{"formula": "Pd5AuBi2", "sg": "Pmma", "xc": "r2SCAN", "plasma energy [eV]": 4.42, "v_F,rms [×10⁵ m/s]": 5.98, "ρλ [×10⁻¹⁶ Ω m²]": 15.8, "min. plasma freq. [eV]": 3.45, "maximum plasma frequency [eV]": 5.10, "ρλ product along the best axis [×10⁻¹⁶ Ω m²]": 11.9}
{"formula": "RbS2Sc", "case": "(11-20) slab, approximately 10 Å thick, with K on the outermost Rb sites", "xc": "LDA", "CBM depth below vacuum [eV]": 3.12}
{"formula": "Cl2Hg", "sg": "P-3m1, #164", "xc": "HSE06+D3", "remark": "doubtful: two programs disagree under rev-vdW-DF2", "calculated E_g^dir [eV]": 3.473, "total energy with respect to the Pnma structure [meV/atom]": 57.72, "measured": "Cl2Hg (Pnma): band gap = 4.4 eV"}
{"formula": "AlInGa4PAs5", "sg": "Pmm2", "xc": "HSE06", "calculated band gap E_g [eV]": 1.51}